| crystal | space group | case | method | remark | result |
|---|---|---|---|---|---|
| P2TeO6F2 | P-3 | - | HSE06 hybrid DFT | - | computed band gap 5.1 eV |
| monoclinic CoPdPt | No. 12 | - | r2SCAN meta-GGA | - | nearest neighbours (Co–Co) 2.60 Å; nearest neighbours (Co–Pt) 2.63 Å; nearest neighbours (Co–Pd) 2.67 Å |
| Ba5SrS2Se4 | C2/m | - | r2SCAN meta-GGA | - | volume 35 Å³ per atom |
| cubic SrBi4Cu3O12 | No. 204 | - | r2SCAN+U | - | formation energy -1.2 eV per atom |
| rhombohedral Zr6InC | No. 148 | - | r2SCAN meta-GGA | - | site moments (Zr) 0.06 μB |
| Li4CoFeS4 | I-4 | - | r2SCAN meta-GGA | - | largest atomic moment 3.19 μB; magnetisation 0.07 T; lead of parallel spins over the best other order -115 meV per magnetic atom |
| GeO | Pmn21 | - | r2SCAN+rVV10 | - | volume 15 Å³ per atom |
| BiPdSbO6 | P312 | - | r2SCAN meta-GGA | - | mean phonon frequency (Bi) 91 cm-1; mean phonon frequency (Pd) 269 cm-1; mean phonon frequency (Sb) 231 cm-1; mean phonon frequency (O) 440 cm-1 |
| monoclinic Ni7PtAl4 | No. 6 | - | r2SCAN meta-GGA | - | computed band gap 0.0 eV |
| RuSi(100)/CdZnTe2(100) [zincblende (110)] interface | - | - | r2SCAN+rVV10 | - | work of separation 1.17 J/m²; shortest distance across 2.65 Å; interface dipole 0.17 eV |
| tetragonal Ag2InGaSe4 | No. 82 | - | HSE06 hybrid DFT | - | least vertical distance from the electrons' band to the next, near its edge, in HSE06, up to 5 eV 2.16 eV |
| CrTiO3(OH) | Pmc21 | - | r2SCAN+U | - | distance to the next valence band of its spin 0.23 eV |
| rhombohedral GaNbF6 | No. 148 | conduction-band electrons | HSE06 with spin–orbit coupling | The electrons are so heavy that they may hop rather than move in bands, which the calculation assumes | Seebeck coefficient at 600 K (doping 1e+18 per cm³) -838 μV/K; Seebeck coefficient at 600 K (doping 1e+19 per cm³) -640 μV/K; Seebeck coefficient at 600 K (doping 1e+20 per cm³) -441 μV/K; Seebeck coefficient at 600 K (doping 1e+21 per cm³) -243 μV/K |
| trigonal LaPtI | No. 164 | (0001) biaxial strain, ε = +0.75% | HSE06+D3 | - | volume 33 Å³ per atom |
| CdTe(110)/FeSi(110) interface | - | - | r2SCAN+rVV10 | - | work of separation 1.54 J/m²; shortest distance across 2.61 Å; interface dipole -1.21 eV |
| CdSn0.9Ge0.1As2 | No. 122 | randomly mixed alloy | r2SCAN+rVV10 | - | formation energy -0.2 eV per atom |